Simulation summary

Crystal, Symmetry, Theory, Result
Cs2BaZn2S4, C2/m, SevenNet-0+D3(BJ) (machine-learned potential), cell volume 523.3 Å³; number of atoms in the cell 18; volume per atom 29.07 Å³
Fe₄Pt₃Ni, "Pmmm, orthorhombic", r2SCAN, cell volume (Z = 1) 106.2 Å³; volume per atom 13.27 Å³